DFT results

Co1 La4 Pd1 (P2/m, #10) | DFT (PBEsol) | cell volume 173.6 Å³ | number of formula units Z 1 | volume per atom 28.93 Å³
calcium magnesium oxide (Pmmn, #59) | DFT (PBEsol) | cell volume V 92.41 Å³ | number of formula units Z 2
B1 Ni1 V1 (Pnma, #62) | DFT (PBE) | conventional cell volume (Z = 4) 115.2 Å³
1T-hafnium diselenide (P$\bar{3}$m1, #164) | r²SCAN+D3(BJ) | unit-cell volume (3 atoms) 75.25 Å³ | volume per atom 25.08 Å³